1. SnGe (P6$_3$mc, hexagonal): DFT-PBEsol conventional cell volume 114.0 Å³, number of formula units Z 2
2. Co$_3$Mn (R-3m, rhombohedral): MEAM (force field) conventional cell volume (hexagonal axes) 401.8 Å³, number of atoms in the cell 36
3. Fe$_2$ZnMgF$_{10}$ (C2, monoclinic): optB88-vdW (remark: not the ground state) conventional cell volume 352.1 Å³, number of formula units Z 2
4. C$_{17}$H$_8$Br$_2$O$_3$ (C2/c, monoclinic): r2SCAN+rVV10 conventional cell volume 1361 Å³, number of atoms in the cell 120, volume per atom 11.34 Å³
5. GeBiSbSe4 (I-4m2): DFT (LDA) conventional cell volume 359.1 Å³, number of atoms in the cell 14
6. CuMoSBr (P63/m): DFT-r2SCAN conventional cell volume 569.5 Å³, number of formula units Z 6
7. CdI2-type magnesium iodide: rev-vdW-DF2 conventional cell volume (3 atoms) 102.8 Å³
8. Pt$_2$HfMg (Fm-3m, cubic): DFT-r2SCAN conventional cell volume 272.0 Å³, number of formula units Z 4
9. W$_3$MoSe$_7$Te (P3m1, trigonal): optB88-vdW conventional cell volume 261.3 Å³, number of atoms in the cell 12, volume per atom 21.78 Å³
10. Al$_4$NiPtRu$_2$ (P4/mmm, tetragonal): DFT-PBEsol conventional cell volume (Z = 1) 104.6 Å³
11. ZnCdSrAs$_2$ (P3m1, trigonal): DFT-PBEsol conventional cell volume 117.5 Å³, number of formula units Z 1
12. AlCuTa (I4mm, tetragonal): DFT (LDA) conventional cell volume (6 atoms) 84.20 Å³
13. Mg$_2$NaRbAs$_2$ (P4mm, tetragonal): optB88-vdW conventional cell volume 160.8 Å³, number of formula units Z 1, volume per atom 26.80 Å³
14. CrVCaB$_6$ (Imm2, orthorhombic): MACE-MPA-0 (machine-learned potential) conventional cell volume (Z = 2) 170.7 Å³, volume per atom 9.486 Å³
15. GaMg$_3$CaSr (R3m, rhombohedral): PET-OMat-S (machine-learned potential) conventional cell volume (hexagonal axes, 18 atoms) 496.0 Å³
16. CuMgInTe3 (C2221): DFT-HSE06 conventional cell volume (Z = 4) 758.4 Å³